DFT results

PBE run on KCuZrS3 (space group Cmcm) finished: cell volume = 530.6 Å³, number of atoms in the cell = 24
r2SCAN+D4 run on PSI3 (space group Pnma) finished: cell volume (20 atoms) = 785.8 Å³
r²SCAN run on Pd7Sb (space group Fm-3m) finished: cell volume = 498.1 Å³, number of formula units Z = 4, volume per atom = 15.57 Å³
HSE12s run on ordered Hg0.5Zn0.5Se (space group R3m) finished: cell volume (hexagonal axes) = 628.3 Å³, number of atoms in the cell = 24
PBEsol run on Li2AgF6 (space group Cmmm) finished: cell volume (Z = 4) = 401.7 Å³, volume per atom = 11.16 Å³
optPBE-vdW run on Ti3Pd (space group Cmcm) finished: cell volume = 264.4 Å³, number of atoms in the cell = 16
r²SCAN run on TiMoRh6 (space group P4/mmm) finished: cell volume = 111.8 Å³, number of formula units Z = 1
r²SCAN run on NaCa2AlS4 (space group I-42m) finished: cell volume (Z = 2) = 414.7 Å³
r²SCAN run on HfMnNiZn2Ge4 (space group P3m1) finished: cell volume = 1300 Å³, number of atoms in the cell = 72
LDA run on Ag2SiSn (space group P4/mmm) finished: cell volume = 72.10 Å³, number of formula units Z = 1
PBEsol run on GaAlN2 (space group R3m) finished: cell volume (hexagonal axes) = 131.1 Å³, number of formula units Z = 3
r²SCAN run on HoCoSn (space group Pnma) finished: cell volume = 247.4 Å³, number of formula units Z = 4
AM05 run on K2NaBP2 (space group C2/m) finished: cell volume (Z = 4) = 653.4 Å³
Tersoff (force field) run on hexagonal-diamond germanium finished: cell volume = 90.50 Å³, number of atoms in the cell = 4
r²SCAN run on KBa4(BO3)3 (space group Ama2) finished: cell volume = 1069 Å³, number of atoms in the cell = 68
r²SCAN run on CsScTe2 (space group R3m) finished: cell volume (hexagonal axes, Z = 3) = 437.1 Å³